DFT results

Fe$_4$B$_6$O$_{12}$S [Cm, No. 8] by r2SCAN+U => volume of the conventional unit cell (Z = 2) 458.6 Å³
MgCa$_3$N [P2$_1$/m, No. 11] by r2SCAN => unit cell volume (Z = 2) 260.8 Å³
Sr3GeO [Pnma] by PBEsol => volume of the conventional unit cell 501.6 Å³, number of formula units Z 4, volume per atom 25.08 Å³
FeSi-type RuSi by MACE-MPA-0 (machine-learned potential) => cell volume V (Z = 4) 105.3 Å³